r2SCAN+D3(BJ) predicts that C16H11ClO in P1 (+2.25% uniaxial strain along [010], other dimensions held) has a calculated Eg (direct) of 2.419 eV.